Simulation summary

Task: estimate the r2SCAN result for Ga2TaNb3O12 (Cmmm).
Answer: ion-clamped dielectric constant 7.29, lowest optical phonon frequency -105 cm-1, frequency of the highest optical mode at the Γ point (LO–TO splitting included) 855 cm-1, highest principal index of refraction 3.26 and max. principal BEC of Nb 9.00 e

Task: estimate the HSE06 result for CaBi2SnO6 (R3).
Answer: ion-clamped dielectric constant 4.77, index of refraction (n) 2.18, Δn 0.051, below-gap reflectance 0.138 and high-frequency polarizability α∞ 19.7 Å³ per formula unit

Task: estimate the HSE06 result for enargite-type copper thiophosphate.
Answer: ion-clamped dielectric constant 7.17, index of refraction (n) 2.68, Δn 0.072, below-gap reflectance 0.208 and high-frequency polarizability α∞ 22.0 Å³ per formula unit

Q: What does r2SCANh give for fergusonite LaNbO4 (C2/c)?
A: The ion-clamped dielectric constant is 4.22.

Q: What does r2SCAN give for the silver zinc gallium sulfide AgZnGaS3 (Cm, No. 8)?
A: The ion-clamped dielectric constant is 6.04, the ionic dielectric constant is 2.99, the index of refraction (n) is 2.46, the Δn is 0.057, the below-gap reflectance is 0.178 and the high-frequency polarizability α∞ is 18.7 Å³ per formula unit.

Task: estimate the HSE06 result for AsS2 (P-1).
Answer: ion-clamped dielectric constant 7.15, index of refraction (n) 2.67, Δn 0.829, below-gap reflectance 0.208 and high-frequency polarizability α∞ 11.6 Å³ per formula unit

Q: What does HSE06 give for C2H6N4O4PRb (Fdd2, No. 43)?
A: The ion-clamped dielectric constant is 2.49, the index of refraction (n) is 1.58, the Δn is 0.114, the below-gap reflectance is 0.050 and the high-frequency polarizability α∞ is 14.6 Å³ per formula unit.

Q: What does r2SCAN and r2SCAN+rVV10 give for the lanthanum magnesium aluminum selenide La3MgAlSe7 (P63, No. 173)?
A: The ion-clamped dielectric constant is 7.02, the ionic dielectric constant is 9.68, the index of refraction (n) is 2.65, the Δn is 0.022, the below-gap reflectance is 0.204 and the high-frequency polarizability α∞ is 49.4 Å³ per formula unit.